Computed values

According to r2SCAN+rVV10, P63/mmc Ti(10-10) on P212121 Rb2S5(001) has a shortest distance across of 2.27 Å and an interface dipole of 0.38 eV.
At the r2SCAN + SOC level, C6H4BO2Br in C2/c shows a valence spin splitting of 0.00 meV, a valence spin splitting coefficient α of 0.00 eV Å, a conduction spin splitting of 0.00 meV and a conduction spin splitting coefficient α of 0.00 eV Å.
According to r2SCAN, hexagonal Gd3NiPdAgIn3 in P-6 has a field gradient Vzz (Ag) of 9.52 ×10²¹ V/m², a field gradient's asymmetry (Ag) of 0.00, a field gradient Vzz (In) of -2.82 ×10²¹ V/m², a field gradient's asymmetry (In) of 0.39, a quadrupole coupling size (In) of 52.6 MHz and a highest NQR line (In) of 8.66 MHz.
According to r2SCAN+rVV10 with HSE06 band edges, cubic CdS(100) deposited on cubic SrZrO3(100), fit 2 has a valence offset (film less substrate) of -0.0598 eV and a conduction offset (film less substrate) of -2.80 eV.
At the r2SCAN level, cubic barium lead titanium oxide (Ba4PbTi3O12) in Im-3m shows a mean Bader basin volume (Ba) of 21.0 Å³, a mean Bader basin volume (Pb) of 12.4 Å³, a mean Bader basin volume (Ti) of 7.0 Å³ and a mean Bader basin volume (O) of 12.6 Å³.
According to r2SCAN, tetragonal intermetallic Ni2AgZn3 in P4/mmm has a resistivity times mean free path along worst axis of 10.7 ×10⁻¹⁶ Ω m².
According to r2SCAN+rVV10 with HSE06 band edges, Fm-3m Au(111) on Pnma SrZnO2(001) (remark: this method failed a lab check: a barrier's change between two metals on one substrate) has an electron barrier of 1.52 eV and a hole barrier of 2.34 eV.
According to HSE06, the (010) surface of orthorhombic La3SbS6 in Cmc2_1 (outermost layer Sb, subsurface 2 S, S and 3 La, from the bulk band edges) has a surface electron affinity of 3.72 eV.
At the r2SCAN level, ZrTa3C4 in Pm-3m shows a unscreened plasma energy of free electrons of 7.29 eV, a lowest plasmon of 22.98 eV, a plasmonic quality −ε1/ε2 at 633 nm of 0.81, a sunlight absorbed by an opaque piece of 37 %, a daylight through a 10 nm film of 55 % and a mean interband ε2 from 800 to 2500 nm of 11.
At the r2SCAN level, Ni2PdCuN in P4/mmm shows an elastic constant (C11) of 339 GPa, an elastic constant (C12) of 156 GPa, an elastic constant (C13) of 149 GPa, an elastic constant (C33) of 298 GPa, an elastic constant (C44) of 58.6 GPa and an elastic constant (C66) of 66.2 GPa.
According to r2SCAN, PdCu2 in C2/m has an electrons per atom (filled shells, Pd 4d) of 9.5, a band centre from the Fermi level (filled shells, Pd 4d) of -2.84 eV, an electrons per atom (filled shells, Cu 3d) of 9.8 and a band centre from the Fermi level (filled shells, Cu 3d) of -2.43 eV.
At the r2SCAN+U level, monoclinic iron(II) oxide (FeO) in C2/m shows an energy above hull of 31 meV/atom and a density of 5.84 g/cm³. Experimentally, FeO (wuestite, Fm-3m) has a density of 6 g/cm³.
At the r2SCAN+U level, hexagonal barium strontium manganese oxide (BaSr3Mn4O12) in P-6m2 shows a bulk modulus of 136 GPa.
At the PBEsol level, monoclinic K2Ba2GaBO6 in Cm shows an electron effective mass of 0.57 m_e.
At the r2SCAN with HSE06 band edges level, substitutional Li on the Zn site (Li_Zn) in tetragonal zinc cyanamide (ZnCN2) in I-42d (remark: further charges may be stable) shows a transition level above valence band (0/-1) of 1.09 eV and a transition level below conduction band (0/-1) of 3.81 eV.
At the HSE06 + SOC level, AuSn2As3 in Cc shows a undoped Seebeck coefficient with scattering by density of states (300 K) of -20 μV/K, a undoped Seebeck coefficient with scattering by density of states (600 K) of -41 μV/K and a undoped Seebeck coefficient with scattering by density of states (900 K) of -46 μV/K.